1. Al2AsIn3Sb4 [C2]: r²SCAN unit cell volume 624.3 Å³, number of formula units Z 2